Formula; Case; Theory; Remark; q (only stable state) [e]
cubic gallium phosphide; defect pair of P-site Te and Ga-site Mg (Te(P)–Mg(Ga)); HSE06; shallow levels aren't counted; 0
zinc-blende Si0.5Ge0.5; defect pair of the O interstitial and Si-site As (O(i)–As(Si)), an ordered alloy; HSE06; "As_Si–O_i(+1) can rearrange into a lower defect; shallow levels aren't counted"; 1